Simulation summary

We ran r2SCAN meta-GGA on the Au-Zn-Ga compound Au₂ZnGa₂ (space group P-3m1) and found that its states at the Fermi level per eV per atom of its element (Au 5d) is 0.074, its states at the Fermi level per eV per atom of its element (Zn 3d) is 0.004, its states at the Fermi level per eV per atom of its element (Ga 4s) is 0.11 and its states at the Fermi level per eV per atom of its element (Ga 4p) is 0.25.